First-principles data

Q: What does r²SCAN give for the (30-32) surface of ErPdTl in P-62m?
A: The work function is 3.72 eV.

Task: estimate the r²SCAN result for NiAl3Ge3 in P-3m1.
Answer: volumetric mass density 4.45 g cm⁻³, E_hull (compound itself excluded from the hull) 39 meV/atom, E_coh per atom 4.06 eV/atom and density of states at the Fermi energy 0.18 per eV per atom

Q: What does r²SCAN+rVV10 shifted to the HSE06 gap give for C4H8ClLiO2 in P2_12_12_1, no. 19?
A: The n(0) is 1.56, the ε_inf is 2.43, the real refractive index (589 nm) is 1.57, the double refraction at long wavelengths is 0.027, the Δn at 589 nm is 0.027 and the Abbe number (ν_d) is 66.

Task: estimate the r²SCAN result for MnFeRuSi in F-43m, no. 216.
Answer: total magnetic moment per atom 0.00 Bohr magnetons per atom

Task: estimate the r²SCAN with independent particles and HSE06's gap, where absorption reaches 1 per μm result for delta-Er2S3 in P21/m (on the r2SCAN structure) (remark: 4f levels left out).
Answer: calculated optical band gap energy 3.08 eV
As measured, it has a band gap of 2.58 eV (monoclinic, single crystal).

Q: What does r²SCAN with spin–orbit coupling give for BaMnV2O8 in C2/m, no. 12?
A: The spin magnetization is 0.20 T.

Task: estimate the r²SCAN+U result for a neutral Mn-site vacancy in Mn3(PO4)2 in P2_1/c, no. 14 (site 2a at 0 0 0, Mn-rich).
Answer: total magnetic moment change ΔM 3 μB

Task: estimate the r²SCAN result for CrAsTe in Pca21.
Answer: single-crystal elastic constant C11 163 GPa, single-crystal elastic constant C12 33.6 GPa, single-crystal elastic constant C13 34.1 GPa, single-crystal elastic constant C22 156 GPa, single-crystal elastic constant C23 32.3 GPa and single-crystal elastic constant C33 166 GPa

Q: What does r²SCAN give for CaSiN in P-3m1, no. 164?
A: The cell volume per atom is 17.1 Å3/atom.

Q: What does r²SCAN give for La2Ru12Si7 in P-6, no. 174?
A: The color coordinate L* is 80, the CIELAB a* (+ red, − green) is -2, the CIELAB b* is 5 and the C*_ab is 5.

Task: estimate the r²SCAN result for Na2CuAlAs2 in Ibam, no. 72.
Answer: electric field gradient V_zz at As -2.66 ×10²¹ V/m², EFG asymmetry parameter η at the As site 0.34, As quadrupolar coupling constant C_Q (absolute value) 20.0 MHz and highest As NQR frequency 10.2 MHz

Q: What does r²SCAN give for Er(SeO3)Cl in Pnma, no. 62?
A: The bulk modulus B is 46 GPa.

Q: What does r²SCAN give for SrHf(PO4)2 in C2/c, no. 15?
A: The Fröhlich polaron coupling constant for holes is 10.1 and the average longitudinal optical (LO) phonon energy is 60 meV.

Q: What does r²SCAN give for BaTi2F10 in C2/c, no. 15?
A: The r2SCAN band gap without spin-orbit coupling is 4.58 eV.

Q: What does GGA-PBEsol give for CsPo in Pbam, no. 55?
A: The calculated E_g^dir is 0.868 eV.

Q: What does HSEsol give for beta-Bi2Mo2O9?
A: The calculated E_gap is 3.79 eV.
Experimentally, it has a band gap of 3.1 eV.

Task: estimate the r²SCAN with spin–orbit coupling result for electrons in the conduction band of Sc2Rh5GeB2 in P4/mbm, no. 127 (remark: The undoped crystal's own electrons and holes change the coefficient by 10 μV/K or more up to 10²¹ per cm³ at 300 K, up to 10²¹ at 600 K and up to 10²¹ at 900 K, and the second set's often at heavier doping and lower temperature too. Those values hang on the overlap, and on giving electrons and holes the same relaxation time. r2SCAN can close a real gap. HSE06 gives these bands no gap).
Answer: Seebeck coefficient α for a doping density of 1e+18/cm³ at 300 K -13 uV/K, Seebeck coefficient α for a doping density of 1e+19/cm³ at 300 K -13 uV/K, Seebeck coefficient α for a doping density of 1e+20/cm³ at 300 K -13 uV/K and Seebeck coefficient α for a doping density of 1e+21/cm³ at 300 K -11 uV/K

Q: What does r²SCAN+U shifted to the HSE06 gap give for Na2Ni(PO4)F in P2_1/c, no. 14?
A: The n(0) is 1.58, the ε_inf is 2.51, the real refractive index (589 nm) is 1.60, the double refraction at long wavelengths is 0.011, the Δn at 589 nm is 0.012 and the Abbe number (ν_d) is 63.

Task: estimate the r²SCAN result for half-Heusler ScPtSb.
Answer: cell volume per atom 21.4 Å3/atom

Q: What does r²SCAN give for wolframite InTaO4 (at 300 K)?
A: The cubic force at classical thermal amplitudes (% of harmonic) is 14, the four-phonon scattering as a percentage of all scattering of heat-carrying phonons is 4 and the wave-like tunneling share of κ_L in percent is 3.

Q: What does HSE06 with spin–orbit coupling give for electrons in CaCd2Sb2 in P-3m1?
A: The peak thermoelectric power factor per relaxation time at 300 K is 16 ×10¹⁰ W/(m K² s), the peak thermoelectric power factor per relaxation time at 600 K is 42 ×10¹⁰ W/(m K² s) and the peak thermoelectric power factor per relaxation time at 900 K is 70 ×10¹⁰ W/(m K² s).

Q: What does r²SCAN give for Ti5AgZn6 in Immm, no. 71?
A: The shear elastic modulus is 49.4 GPa, the modulus of elasticity in tension is 129 GPa, the Poisson ratio (ν) is 0.31, the volumetric mass density is 6.63 g cm⁻³, the modulus of hydrostatic compression is 112 GPa and the elastic anisotropy index Aᵁ is 3.3.

Task: estimate the HSE result for Ca2ScFe3O8 in Cm, no. 8.
Answer: total magnetic moment per atom 1.07 Bohr magnetons per atom

Q: What does r²SCAN+rVV10 give for a (100)-oriented anti-Th3P4-type La4Sb3 surface (terminated by half a layer of La, with 2 Sb beneath)?
A: The work function is 3.11 eV.